Calculated properties

Calculations on cubic Y4Ge3 [I-43d, #220] with DFT-r2SCAN yield a unit cell volume of 692.4 Å³ and a number of formula units Z of 4.

With SevenNet-0 (machine-learned potential), we obtain for Cu8Ga [I4/mmm] a unit cell volume of 218.8 Å³, a number of formula units Z of 2 and a volume per atom of 12.16 Å³.